First-principles data

- CdMnTe2 (space group P-3m1, trigonal): PBEsol unit cell volume (Z = 1) 100.7 Å³, volume per atom 25.19 Å³
- WAlS4 (space group P21/c, monoclinic): AM05 volume of the conventional unit cell 213.4 Å³, number of formula units Z 2
- BaCa3Pd (space group I4mm, tetragonal): PET-OMat-S (machine-learned potential) cell volume V (10 atoms) 401.2 Å³
- Ga3AlNSb3 (space group Pmm2, orthorhombic): PBEsol cell volume 182.5 Å³, number of atoms in the cell 8
- Na3OsO4 (space group Cmmm, orthorhombic): r2SCAN unit-cell volume 184.6 Å³, number of atoms in the cell 16, volume per atom 11.54 Å³
- Pb2YSbO6 (space group C2/c, monoclinic): HSE06 unit-cell volume 578.4 Å³, number of atoms in the cell 40, volume per atom 14.46 Å³
- La2Mg (space group I4/mmm): PBEsol unit cell volume 187.9 Å³, number of atoms in the cell 6
- Sb2SeTe2 (space group R3m, rhombohedral): PBE+D3(BJ) unit cell volume (hexagonal axes, Z = 3) 443.0 Å³